Simulation summary

When YCu3O2(SeO3)2Cl (Pmmn, orthorhombic) is calculated with r²SCAN+U with independent particles and r²SCAN+U's gap, the spread of the absorption onset energy E_onset between polarisations is 0.01 eV, the IPA optical dielectric constant is 4.30, the optical absorption coefficient α at 589 nm is 0.14 per μm and the photovoltaic efficiency limit for an absorber thickness of 50 nm is 5.5 %.
When Li2Ca11Si4S14 (P-3m1, trigonal) is calculated with r²SCAN+rVV10 with independent particles and HSE06's gap, the spread of the absorption onset energy E_onset between polarisations is 2.07 eV, the IPA optical dielectric constant is 5.31, the photovoltaic efficiency limit for an absorber thickness of 500 nm is 24.4 % and the optical absorption coefficient α at 589 nm is 1.54 per μm.
When Y23AgAl8O48 (Pm, monoclinic) (gap: HSE06, wavelength: 589, thickness: 500) is calculated with r²SCAN with independent particles and HSE06's gap, the spread of the absorption onset energy E_onset between polarisations is 3.60 eV, the optical absorption coefficient α at 589 nm is 0.00 per μm, the photovoltaic efficiency limit for an absorber thickness of 500 nm is 4.2 % and the IPA optical dielectric constant is 3.59.